DFT results

Task: estimate the r2SCAN meta-GGA result for Mg3AsN (space group R-3c).
Answer: mean atoms-in-molecules (AIM) basin volume for Mg 5.6 Å^3, mean atoms-in-molecules (AIM) basin volume for As 38.2 Å^3 and mean atoms-in-molecules (AIM) basin volume for N 19.5 Å^3